Calculated properties

At the r2SCAN with spin–orbit coupling level, BOS in P1 (remark: The undoped crystal's own electrons and holes change the coefficient by 10 μV/K or more up to 10¹⁸ per cm³ at 900 K, and the second set's often at heavier doping and lower temperature too. Those values hang on the gap, and on giving electrons and holes the same relaxation time. r2SCAN usually makes a gap too narrow. HSE06 gives these bands a gap of 2.17 eV) shows a undoped Seebeck coefficient (best conducting, 900 K) of -714 μV/K, a undoped Seebeck coefficient (second, 900 K) of 873 μV/K and a undoped Seebeck coefficient (third, 900 K) of 788 μV/K.
According to Meep, on r2SCAN, Mg₂MnPd₆ in Pnma (gap: HSE06, wavelength: 365, period: 100, width: 30, height: 150) has a wire-grid extinction ratio at 365 nm of 22.7 dB and a wire-grid transmittance at 365 nm of 65 %.
According to r2SCAN+U, LaBiZnFeO₆ in Pc has a bulk modulus of 132 GPa.
According to OFR2, Ni₈Zn₃Hg₃Ge₂ in Amm2 (remark: doubtful: it includes the strain energy of another functional's geometry) has a formation energy of 0.0 eV per atom.